crystal, symmetry, system, theory, remark, result, expt.
Si3B22C4, P1, -, r2SCAN, -, mass density 2.58 g/cc; decomposition energy (negative if stable) 52 meV atom⁻¹; E_coh per atom 6.28 eV/atom, -
non-crystalline 43.3ZnO·39.8SnO2·17Ga2O3, -, -, r2SCAN+rVV10, a learned potential made the glass, ρ 5.946 g/cc; Young's modulus 118.305 GPa; average number of nearest neighbors per cation 4.915; average bond length 1.994 Å; energy of formation -1.779 eV/atom, -
Sc6F, P-31m, no spin, r2SCAN, -, mass density 3.18 g/cc; E_coh per atom 4.28 eV/atom; D(EF) 1.537 per eV per atom, -
Pt2SiGe3, P3m1, -, r2SCAN, -, mass density 8.225 g/cc; average nearest-neighbor distance 2.385 Å; lattice parameter a 3.878 Å; unit-cell parameter c 9.860 Å; mean distance between the platinum site and the 4 closest atoms 2.408 Å, -
AgCu2PSe4, I-42m, -, r2SCAN, -, mass density 5.55 g/cc; decomposition energy (negative if stable) 0 meV atom⁻¹; E_coh per atom 3.21 eV/atom, -
amorphous Co56Hf18P14Fe12, -, -, r2SCAN, a learned potential made the glass, ρ 9.94 g/cc, -
NbIrGe, Pnma, -, r2SCAN, -, mass density 12.70 g/cc; decomposition energy (negative if stable) 141 meV atom⁻¹; E_coh per atom 6.38 eV/atom; D(EF) 0.20 per eV per atom, -
non-crystalline 72SiO2·17.7B2O3·4.3Al2O3·6.1BaO, -, -, r2SCAN+rVV10, a learned potential made the glass, ρ 2.354 g/cc; Young's modulus 46.503 GPa; average number of nearest neighbors per cation 3.889; average bond length 1.693 Å; energy of formation -2.889 eV/atom, -
InV3O8, P1, -, r2SCAN+U, -, mass density 4.41 g/cc; decomposition energy (negative if stable) 88 meV atom⁻¹, -
Cs3PO4, Pnma, -, r2SCAN, -, mass density 4.69 g/cc; decomposition energy (negative if stable) 7 meV atom⁻¹; E_coh per atom 4.44 eV/atom, -
Mn3Cr3S8, R-3m, -, r2SCAN, -, mass density 3.69 g/cc, -
CdGa2GeN4, I-42m, -, r2SCAN+rVV10, -, mass density 6.53 g/cc; decomposition energy (negative if stable) 45 meV atom⁻¹; E_coh per atom 4.22 eV/atom, -
LiSrCuO2, P4122, -, r2SCAN, -, mass density 4.45 g/cc; decomposition energy (negative if stable) 106 meV atom⁻¹; E_coh per atom 4.47 eV/atom, -
SiC, P-6m2, -, r2SCAN, -, mass density 3.710 g/cc; average nearest-neighbor distance 2.082 Å; lattice parameter a 2.850 Å; unit-cell parameter c 2.552 Å; shortest Si–X distance (X any atom) 2.082 Å, "SiC (4H, P63mc): density 3.208 g/cm³ (288 K)"
a-Ti61W18Co15Mo6, -, -, r2SCAN, a learned potential made the glass, ρ 8.113 g/cc; average CN 12.56; average bond length 2.831 Å; energy of formation 0.067 eV/atom, -
BaCaMnSe3, Cmcm, -, r2SCAN+rVV10, elastically unstable, mass density 4.72 g/cc, -
CoNiSi4, R-3m, -, r2SCAN, -, mass density 5.03 g/cc; decomposition energy (negative if stable) -25 meV atom⁻¹; E_coh per atom 5.10 eV/atom; D(EF) 0.17 per eV per atom, -
amorphous Zn48Sn35Ga17 oxide, -, -, r2SCAN+rVV10, a learned potential made the glass, ρ 5.97 g/cc, -
amorphous Sb59Se41, -, -, r2SCAN+rVV10, a learned potential made the glass, ρ 5.55 g/cc, -
"melt-quenched amorphous SiCaOxNy (Si:Ca = 51:49, O:N = 61:39)", -, -, r2SCAN+rVV10, a learned potential made the glass, ρ 2.95 g/cc, -
non-crystalline 63.9La2O3·36.1ZrO2, -, -, r2SCAN+rVV10, a learned potential made the glass, ρ 6.050 g/cc; Young's modulus 83.759 GPa; average number of nearest neighbors per cation 6.442; average bond length 2.394 Å; energy of formation -3.687 eV/atom, -
SrCaYRuO6, P21, -, r2SCAN, -, mass density 5.20 g/cc; decomposition energy (negative if stable) 17 meV atom⁻¹; E_coh per atom 5.86 eV/atom, -
VO(OH), R3m, -, r2SCAN+rVV10, -, mass density 3.91 g/cc; decomposition energy (negative if stable) 48 meV atom⁻¹; E_coh per atom 5.31 eV/atom, "VO(OH) (montroseite, Pnma): density 4 g/cm³"
ScTcC2, P63/mmc, -, r2SCAN, -, mass density 6.50 g/cc; E_coh per atom 6.80 eV/atom; D(EF) 0.083 per eV per atom, -
Al3P2As, Pmn21, -, r2SCAN, -, mass density 2.830 g/cc; average nearest-neighbor distance 2.384 Å; lattice parameter a 3.921 Å; unit cell dimension b 11.77 Å; unit-cell parameter c 5.538 Å; mean distance between the aluminum site and the 4 closest atoms 2.401 Å, -
U4Os7Ge6, Im-3m, -, r2SCAN, -, mass density 15.52 g/cc; decomposition energy (negative if stable) -109 meV atom⁻¹; E_coh per atom 6.43 eV/atom; D(EF) 1.08 per eV per atom, -
non-crystalline Si20Te50S30, -, -, r2SCAN+rVV10, a learned potential made the glass, ρ 3.98 g/cc, -
Co3Ir, R-3m, -, r2SCAN, -, mass density 12.87 g/cc; E_coh per atom 5.27 eV/atom; D(EF) 0.85 per eV per atom, -
a-Co73Fe15B12, -, -, r2SCAN, a learned potential made the glass, ρ 8.35 g/cc, -
K2SrO2, P-3m1, -, PBEsol, doubtful, mass density 2.942 g/cc; unit-cell parameter c 8.987 Å, -
ScReC2, P63/mmc, -, r2SCAN, -, mass density 9.90 g/cc; decomposition energy (negative if stable) 1 meV atom⁻¹; E_coh per atom 7.15 eV/atom; D(EF) 0.05 per eV per atom, -
MgMn2O4, Pbcm, -, r2SCAN+U, -, mass density 4.79 g/cc; decomposition energy (negative if stable) 47 meV atom⁻¹, -